DFT results

According to r2SCAN, a vacancy of Sn next to interstitial H in rutile SnO2 (P42/mnm) (remark: v_Sn–H_i can rearrange into a lower defect; v_Sn can rearrange into a lower defect) has a binding energy of the complex ((v_Sn–H_i)^2- from v_Sn^3- + H_i^+, positive = bound) of 3.00 eV. At the r2SCAN level, the Sn–vacancy pair in carbon (Fd-3m, cubic) shows a binding energy of the complex ((Sn_C–v_C)^2+ from Sn_C^0 + v_C^2+, positive = bound) of 9.55 eV, a binding energy of the complex ((Sn_C–v_C)^+ from Sn_C^0 + v_C^+, positive = bound) of 9.67 eV, a binding energy of the complex ((Sn_C–v_C)^0 from Sn_C^0 + v_C^0, positive = bound) of 9.62 eV, a binding energy of the complex ((Sn_C–v_C)^- from Sn_C^0 + v_C^-, positive = bound) of 9.54 eV and a binding energy of the complex ((Sn_C–v_C)^2- from Sn_C^0 + v_C^2-, positive = bound) of 11.04 eV.